Hf3Ru2Pd in P4/mmm, no. 123 | PET-OMAD-S (machine-learned potential) | unit cell volume (6 atoms): 101.8 Å³
CuW3 in Fm-3m, no. 225 | PBEsol | unit cell volume: 236.5 Å³ | number of formula units Z: 4 | volume per atom: 14.78 Å³